When KHg2AuBr8 (space group #2) is calculated with r²SCAN+rVV10, the shortest Au–Br bond length is 2.45 angstrom, the shortest Hg–Br bond length is 2.45 angstrom and the shortest K–Br bond length is 3.12 angstrom.
When Li4BiMnO6 (space group #5) is calculated with r²SCAN+U, the shortest Mn–O bond length is 1.91 angstrom, the shortest Li–O bond length is 2.06 angstrom and the shortest Bi–O bond length is 2.07 angstrom.
When ScNiRhPd (space group #47) is calculated with r2SCAN meta-GGA, the shortest Ni–Pd bond length is 2.69 angstrom and the shortest Sc–Rh bond length is 2.69 angstrom.
We ran r²SCAN+rVV10 on CsRb3K2I6 (space group #12) and found that its shortest K–I bond length is 3.54 angstrom, its shortest Rb–I bond length is 3.56 angstrom and its shortest Cs–I bond length is 3.72 angstrom.